| crystal | space group | theory | remark | result |
|---|---|---|---|---|
| RhAl3 | Pm-3m | PBE | - | volume of the unit cell (Z = 1) 58.16 Å³ |
| Sc2PdAuAg2 | Amm2 | HSEsol | - | unit cell volume (12 atoms) 210.9 Å³ |
| Ag2SO3 | P2_1/c | HSE06 | - | unit cell volume 368.3 Å³; number of formula units Z 4 |
| CdTe | I4/m | r2SCAN+rVV10 | - | unit-cell volume (16 atoms) 653.3 Å³ |
| UB12 | Fm-3m | SevenNet-0 (machine-learned potential) | - | volume of the conventional unit cell 413.7 Å³; number of formula units Z 4; volume per atom 7.956 Å³ |
| tetragonal BiFeO3 | - | PBEsol | not the ground state | unit cell volume 65.28 Å³; number of atoms in the cell 5 |
| TiSi4C5 | I-4 | PBEsol | - | unit-cell volume (20 atoms) 216.8 Å³ |
| Pt2NiSi | Fmmm | PET-OMat-S (machine-learned potential) | - | cell volume 435.4 Å³; number of atoms in the cell 32 |
| HfZrIr2Co2Pb2 | P-4m2 | HSE06 | doubtful: it relaxed to a cell whose proportions differ from the given one's by over 8% | unit cell volume 137.8 Å³; number of formula units Z 1 |
| KAlH4P4O14 | P-1 | r2SCAN+rVV10 | - | cell volume V 260.9 Å³; number of atoms in the cell 24 |
| SmCo6Sn6 | P6/mmm | PBE | - | conventional cell volume (Z = 1) 217.9 Å³; volume per atom 16.76 Å³ |
| Ce3As2N2 | R-3m | r2SCAN | - | cell volume (hexagonal axes) 439.3 Å³; number of atoms in the cell 21 |